In0.5Ga0.5P/In0.1875Ga0.8125As on AlAs(110)
functional: HSE06 + SOC
CBO (In<sub>0.1875</sub>Ga<sub>0.8125</sub>As − In<sub>0.5</sub>Ga<sub>0.5</sub>P): -0.315 eV
VBO (In<sub>0.5</sub>Ga<sub>0.5</sub>P − In<sub>0.1875</sub>Ga<sub>0.8125</sub>As): -0.560 eV
calculated E<sub>g</sub>(In<sub>0.5</sub>Ga<sub>0.5</sub>P): 1.923 eV
calculated E<sub>g</sub>(In<sub>0.1875</sub>Ga<sub>0.8125</sub>As): 1.048 eV